DFT results

With r2SCAN+rVV10, we obtain for In2SbP [P-4m2] a net magnetic moment of 0.00 μB per formula unit. With PBE+U, we obtain for BaLaNi2O5 [P4/mmm] (remark: another spin order may be lower) a magnetic moment of 3.00 μB per formula unit. Calculations on Bi2YLi3 [P-3m1] with r2SCAN+rVV10 yield a net magnetic moment of 0.00 μB per formula unit. With DFT (r2SCAN), we obtain for Ir2MnHf [Fm-3m] a magnetic moment of 5.0 μB per formula unit. With DFT (PBEsol), we obtain for FeCs2F4 [I4/mmm] (remark: other calculations of this phase find no net moment) a magnetic moment of 4.00 μB/formula unit. With PBEsol+SOC, we obtain for Co6SiSb [P4/mmm] (remark: another spin order may be lower) a magnetic moment of 1.53 μB/formula unit. With r2SCAN+rVV10, we obtain for CsHgGaTe3 [C2/c] a net magnetic moment per formula unit of 0.00 μB. With r2SCAN+rVV10, we obtain for In2GeSe5 [Cmc21] a magnetic moment of 0.00 μB/formula unit. Calculations on CoMg2H4 [Fd-3m] with DFT (r2SCAN) yield a net moment of 1.13 μB/formula unit. With DFT (PBE), we obtain for Tm3NbO7 [Amm2] (remark: 4f moments left out) a net magnetic moment of 0.00 μB per formula unit. Calculations on Ag3LaO6 [C2/m] with DFT (r2SCAN) yield a magnetic moment per formula unit of 0.00 μB. Calculations on Cr2Se3 [P-31c] with MS1 yield a magnetic moment of 6.0 μB/formula unit. With DFT (PBEsol), we obtain for Ti2ScN [Cmmm] a magnetic moment of 0.00 μB per formula unit. Calculations on NiPtCoMn [P-1] with WC (remark: another spin order may be lower) yield a total magnetic moment of 5.88 μB per formula unit. Calculations on Al3CO2 [R-3m] with r2SCAN+rVV10 yield a net magnetic moment of 0.00 μB/formula unit. Calculations on Fe3MnB2 [Fmm2] with DFT (LDA) yield a net magnetic moment of 3.19 μB per formula unit. With hybrid DFT (HSE06), we obtain for SmOF [R-3m] (remark: other calculations of this phase find no net moment) a total spin moment per formula unit of 5.00 μB. With r2SCAN+U, we obtain for CoBaP2O7 [P-1] a total spin moment of 0.00 μB/formula unit. With DFT (r2SCAN), we obtain for Gd8PbO13 [C2/m] (remark: the magnetic order is undecided) a total magnetic moment per formula unit of 4.67 μB. Calculations on Ti5Sb [P-62m] with DFT (r2SCAN) yield a net moment of 0.04 μB/formula unit. Calculations on TcBa2NaO6 [Fm-3m] with vdW-DF-cx yield a total magnetic moment of 0.00 μB per formula unit. Calculations on NbFeO4 [Cmmm] with DFT (PBEsol) (remark: not the ground state) yield a net moment per formula unit of 4.85 μB. With r2SCAN+rVV10, we obtain for Sc5Se7 [C2/m] a total magnetic moment of 0.00 μB/formula unit. With DFT (r2SCAN), we obtain for Zr4NiS8 [C2/m] a net moment of 0.00 μB per formula unit. With LAK, we obtain for Mo3TaSe6Te2 [P3m1] (remark: another spin order may be lower) a net moment per formula unit of 0.83 μB. Calculations on TiOBr [Pmmn] with HSE06+D3 (remark: in its own antiferromagnetic order) yield a magnetic moment per formula unit of 0.00 μB. Calculations on MoO3 [Pbcn] with hybrid DFT (HSE06) yield a net magnetic moment per formula unit of 0.00 μB. With DFT (r2SCAN), we obtain for Al2ZnTi5 [I4/mmm] a magnetic moment of 0.8 μB/formula unit. With PBE+U, we obtain for SrNi2Cr2O8 [P1] (remark: another spin order may be lower) a total spin moment of 6.01 μB per formula unit. Calculations on WSe2 [P31m] with DFT (PBE) yield a total spin moment of 0.00 μB per formula unit. With hybrid DFT (HSE06), we obtain for BiMn2O5 [Pbam] a net moment per formula unit of 0.00 μB. Calculations on VTaC2 [R-3m] with DFT (r2SCAN) yield a total spin moment of 0.00 μB per formula unit.